DFT results

## lithium nickel oxide (C2/c, #15)
r2SCAN+U results
cell volume (16 atoms): 133.4 Å³
volume per atom: 8.340 Å³

## Ba1 O2 Pb1 (Cc, #9)
r2SCAN+rVV10 results
unit-cell volume (Z = 4): 316.8 Å³

## ordered Hf1.5Ti0.5Pd (P4mm, #99)
DFT (PBEsol) results
volume of the conventional unit cell (6 atoms): 108.1 Å³
volume per atom: 18.02 Å³

## Li1 Te2 Y1 (R-3m, #166)
WC results
unit cell volume (hexagonal axes): 331.4 Å³
number of formula units Z: 3
volume per atom: 27.62 Å³

## Sc2BiSb (P63/mmc)
r2SCAN+rVV10 results
cell volume: 209.4 Å³
number of formula units Z: 2

## mu-Nb6Fe7 (R-3m)
SevenNet-l3i5 (machine-learned potential) results
volume of the conventional unit cell (hexagonal axes): 555.2 Å³
number of atoms in the cell: 39
volume per atom: 14.23 Å³

## SnGeO4 (Cmmm)
DFT (PBEsol) results
volume of the unit cell (12 atoms): 134.2 Å³
volume per atom: 11.18 Å³

## rock salt cadmium telluride
DFT (r2SCAN) results
volume of the unit cell: 225.8 Å³
number of atoms in the cell: 8